When C14 Laves phase Re2Zr is calculated with DFT-PBEsol, the unit-cell volume is 204.9 Å³ and the number of formula units Z is 4.
When cubic intermetallic TiNi2Ag (#225) is calculated with EAM (force field), the unit cell volume is 231.3 Å³ and the number of atoms in the cell is 16.
When Ca4RuIr3Ga2Si2 (Fmm2) is calculated with PET-MAD-S 1.6 (machine-learned potential), the volume of the conventional unit cell is 995.6 Å³ and the number of formula units Z is 4.
We ran DFT-PBEsol on Pt5Ag (P4/mmm) and found that its unit cell volume is 91.57 Å³ and its number of formula units Z is 1.
We ran r2SCAN+rVV10 on trigonal cobalt thiogallate (#164) and found that its volume of the conventional unit cell (7 atoms) is 137.9 Å³.
We ran HSE06+D3 on tetragonal AgH4NSe4W (#82) and found that its cell volume (22 atoms) is 407.8 Å³.
When Cs3S5 (P1) is calculated with r2SCAN+rVV10, the conventional cell volume is 531.8 Å³ and the number of formula units Z is 2.
When orthorhombic C2Cu4GeSc2Si (#38) is calculated with DFT-r2SCAN, the volume of the conventional unit cell is 267.1 Å³ and the number of formula units Z is 2.
When trigonal AcLiMg7N16Zn15 (#156) is calculated with r2SCANh, the unit cell volume is 452.8 Å³ and the number of atoms in the cell is 40.
We ran DFT-r2SCAN on monoclinic intermetallic Zr8FeGa2 (#12) and found that its conventional cell volume is 455.2 Å³, its number of formula units Z is 2 and its volume per atom is 20.69 Å³.
We ran DFT-PBEsol on orthorhombic nickel germanide (#62) and found that its conventional cell volume is 104.9 Å³, its number of formula units Z is 4 and its volume per atom is 13.12 Å³.
When Na5Li (P-3m1) is calculated with PET-MAD-S 1.6 (machine-learned potential), the cell volume (Z = 1) is 211.7 Å³.